At the r2SCAN, with independent particles level, hexagonal Y2CuP2 (P6_3/mmc) shows a film's extinction coefficient k at 193 nm of 1.79, a film's refractive index n at 193 nm of 2.01 and a thickness for an optical density of 3 at 193 nm of 59 nm. According to r2SCAN, Mg3IrGa3Ge2 (P-62m) has an electrons per atom (filled shells, Ir 5d) of 8.3, a band centre from the Fermi level (filled shells, Ir 5d) of -2.68 eV, an electrons per atom (filled shells, Ga 4s) of 1.2, a band centre from the Fermi level (filled shells, Ga 4s) of -6.65 eV, an electrons per atom (filled shells, Ga 4p) of 2.4 and a band centre from the Fermi level (filled shells, Ga 4p) of -3.96 eV. According to r2SCAN+rVV10, single-layer h-BN on a Mo (110) electrode has a unrelaxed work of separation of 1.658 J/m², a spacing of 2.522 Å, a work function of the contact of 4.720 eV and a change of vacuum level on adding the sheet of -1.119 eV. According to r2SCAN, FeNi7 (P4/mmm) has a volume of 10.7 Å³ per atom. At the r2SCAN+rVV10 level, monoclinic BaAs2P (C2/m) shows a formation energy of -0.80 eV per atom. At the r2SCAN level, La3Ag2In2 (C2/m) shows a bulk modulus of 52 GPa. According to r2SCAN, tetragonal ordered Cs0.75Rb0.25F (I4/mmm) has an energy above hull of 8 meV/atom, a cohesive energy of 3.64 eV/atom and a density of 4.46 g/cm³. According to HSE06, tetragonal IrAlO4 (I4_1md) has a density of states within about 0.4 eV of the Fermi level of 0.168 states/eV per atom. According to r2SCAN, orthorhombic LaY3B24 (Pmmm) has a permittivity at 633 nm (ε1) of 1.1 and a permittivity at 633 nm (ε2) of 1.2. At the r2SCAN level, rhombohedral Li4Ce3PaSe8 (R-3m) shows a cohesive energy of 4.61 eV/atom, a density of 5.42 g/cm³ and a formation energy with spin-orbit coupling of -1.804 eV/atom. According to r2SCAN+rVV10, non-crystalline Al38Si4.2O42.1N15.6 (remark: a learned potential made the glass) has a mean Born charge (Al) of 2.72 e, a mean Born charge (N) of -2.21 e, a mean Born charge (O) of -1.94 e and a mean Born charge (Si) of 3.11 e. According to r2SCAN, cubic CaYPd4 (F-43m) has a colour CIELAB (L*) of 79, a colour CIELAB (a*) of 2, a colour CIELAB (b*) of 2 and a colour CIELAB (C*) of 2. According to r2SCAN, hexagonal Tb5NiPb3 (P6_3/mcm) has a reflectance (450 nm) of 51 %, a reflectance (550 nm) of 44 %, a reflectance (633 nm) of 47 % and a reflectance (650 nm) of 48 %. At the r2SCAN+SOC level, monoclinic LiAs (P2_1/c) (remark: The undoped crystal's own electrons and holes change the coefficient by 10 μV/K or more up to 10¹⁹ per cm³ at 900 K, and the second set's often at heavier doping and lower temperature too. Those values hang on the gap, and on giving electrons and holes the same relaxation time. r2SCAN usually makes a gap too narrow. HSE06 gives these bands a gap of 0.98 eV) shows a undoped Seebeck coefficient with scattering by density of states (900 K) of 97 μV/K. At the PBEsol level, ZrAlGa2 (P4/mmm) (on the lattice of ZrZnGa2) shows a lowest optical phonon at the zone centre (negative if imaginary) of 128.1 cm⁻¹. According to r2SCAN+SOC, tetragonal K3BeH5 (I4/mcm) has a valence spin splitting of 0.00 meV, a valence spin splitting coefficient α of 0.00 eV Å, a conduction spin splitting of 0.00 meV and a conduction spin splitting coefficient α of 0.00 eV Å. At the vdW-DF2 level, tetragonal Ta4AuIn3 (P4/mmm) shows a volume of 20.6 Å³ per atom. At the HSE06 level, orthorhombic Mn2O(PO4) (Pnma) shows a calculated band gap of 2.05 eV. According to HSE06, trigonal ordered Si0.5Sn0.5 (P-3m1) (+1% [11-20] uniaxial strain) has a mean transverse strain of -0.200 %. According to TPSS, tetragonal Hf2GaSb3 (P-4m2) (pressure: 3 GPa) has a density of states within about 0.2 eV of the Fermi level of 0.359 states/eV per atom. According to r2SCAN+SOC, a neutral Ti-on-Nb antisite defect (next to 4 Nb, 2 Ta and 2 Ti) in triclinic TiTaNb3 (P-1) (cell size N_atoms = 30) has a density of states within about 0.4 eV of the Fermi level of 1.372 states/eV per atom. At the r2SCAN level, orthorhombic Pt2TiGa (Pmmn) shows a resistivity times mean free path along worst axis of 18.7 ×10⁻¹⁶ Ω m². At the PBEsol level, Ca4MgTe5 (Immm) shows a static dielectric constant of 20.0. According to r2SCAN, hexagonal Mg2RuAl3 (P6_3/mmc) has a resistivity times mean free path along worst axis of 17.8 ×10⁻¹⁶ Ω m².